crystal & space group & method & result \\
\hline
orthorhombic Nb₂TaC₃ & #71 & SevenNet-l3i5 (machine-learned potential) & cell volume V (Z = 2) 136.5 Å³ \\
Ba3MoOSe4 & Cm & DFT-r2SCAN & unit cell volume (Z = 4) 1029 Å³; volume per atom 28.59 Å³ \\
orthorhombic BiLiTe₂ & #43 & r2SCAN+D4 & cell volume V 965.4 Å³; number of formula units Z 8 \\
orthorhombic GaIn₂P₂As & #44 & DFT-PBEsol & unit-cell volume (12 atoms) 293.1 Å³ \\
monoclinic AgNa₃Br₃I & #8 & DFT-PBEsol & conventional cell volume 559.2 Å³; number of formula units Z 2 \\
triclinic InAgTeSe & #1 & DFT-PBEsol & cell volume V 286.9 Å³; number of atoms in the cell 12; volume per atom 23.91 Å³ \\
Ba4Sr3CaTe8 & R-3m & DFT-PBEsol & conventional cell volume (hexagonal axes) 1839 Å³; number of formula units Z 3 \\
LiPd2Sb & Fm-3m & DFT-PBEsol & cell volume V 247.3 Å³; number of atoms in the cell 16 \\
tetragonal BeZr₂ & #139 & DFT-PBE & cell volume V (Z = 2) 111.1 Å³; volume per atom 18.51 Å³ \\
trigonal Ti₆Sb₂N & #164 & DFT-r2SCAN & cell volume (9 atoms) 143.8 Å³; volume per atom 15.98 Å³ \\
orthorhombic MoTiTe₄ & #31 & PBE+D3(BJ) & unit cell volume 292.5 Å³; number of atoms in the cell 12 \\
TiRhP & F-43m & DFT-r2SCAN & volume of the conventional unit cell 188.0 Å³; number of atoms in the cell 12; volume per atom 15.66 Å³ \\
LiMg2Rh & P63/mmc & DFT-r2SCAN & unit cell volume 138.2 Å³; number of formula units Z 2 \\
Y10Tl3Sb3 & P-62m & r2SCAN+rVV10 & cell volume V (16 atoms) 450.7 Å³; volume per atom 28.17 Å³ \\
SrYAgSe3 & P21/m & DFT-PBEsol & unit cell volume (Z = 2) 303.7 Å³ \\
trigonal MgOHBr & #164 & r2SCAN+rVV10 & unit cell volume (Z = 2) 115.5 Å³ \\
trigonal SnInTe₃ & #162 & DFT (LDA) & unit cell volume (Z = 2) 325.4 Å³; volume per atom 32.54 Å³ \\
trigonal Al₂V₃HfC₂ & #156 & PET-OMAD-S (machine-learned potential) & unit cell volume 102.0 Å³; number of atoms in the cell 8 \\
cubic CdAgF₃ & #221 & DFT (LDA) & unit-cell volume (Z = 1) 74.98 Å³ \\
orthorhombic AlW & #67 & DFT-PBEsol & unit cell volume 124.9 Å³; number of formula units Z 4 \\
rock-salt CsF & - & DFT-r2SCAN & volume of the conventional unit cell 217.5 Å³; number of atoms in the cell 8 \\
tetragonal AgLaOSe & #129 & DFT-PBEsol & conventional cell volume 153.2 Å³; number of formula units Z 2 \\
SrRh2SiGe & I4mm & DFT-r2SCAN & cell volume V (10 atoms) 185.1 Å³ \\
monoclinic InSc₃Ca₂O₈ & #8 & PBE0-1/3 & unit cell volume 334.0 Å³; number of formula units Z 2 \\
rhombohedral CaSiBr₆ & #148 & DFT-HSE06 & unit cell volume (hexagonal axes) 703.6 Å³; number of atoms in the cell 24; volume per atom 29.32 Å³ \\
tetragonal AuRhCa₂N & #123 & DFT-PBEsol & unit-cell volume 92.15 Å³; number of atoms in the cell 5; volume per atom 18.43 Å³ \\
cubic Sn₄Cu₃BaO₁₂ & #204 & r2SCAN+U & cell volume V 464.8 Å³; number of atoms in the cell 40; volume per atom 11.62 Å³ \\
monoclinic TaInO₄ & #12 & DFT-r2SCAN & conventional cell volume (24 atoms) 341.7 Å³ \\
NaBr & F-43m & DFT-PBEsol & unit cell volume (8 atoms) 277.4 Å³ \\
Li4BeZnGe2 & R3m & DFT-r2SCAN & unit cell volume (hexagonal axes) 317.0 Å³; number of atoms in the cell 24; volume per atom 13.21 Å³ \\
orthorhombic PdNi₃Ti₄ & #38 & DFT-r2SCAN & cell volume V 221.8 Å³; number of atoms in the cell 16 \\
cubic Ba₃GeSe₄ & #221 & DFT-PBEsol & cell volume V 260.7 Å³; number of formula units Z 1; volume per atom 32.59 Å³ \\